At the PBEsol level, K2Na2PoTe (space group P4mm) (superlattice period 1 + 1) shows a mean atomic volume of 35 Å³ per atom.
At the r²SCAN+rVV10 level, C6H13N3O2S (space group P-1) shows an energy above the convex hull of 168 meV atom⁻¹, a cohesive energy of 4.28 eV per atom and a density of 1.45 g/cm³.
According to r²SCAN+rVV10, In4SbAs3 (space group P-43m) has an absorptance averaged over the solar spectrum in the opaque limit of 63 %, a luminous transmittance of a 10 nm thick film of 36 % and an average interband dielectric loss factor ε″ over the 800–2500 nm band of 2.9.
At the HSE06 level, CdHgTeS (space group Cc) shows an energy relative to the composition-weighted average of CdHgS2 and CdHgTe2 in their I-42d forms of 19.73 meV atom⁻¹.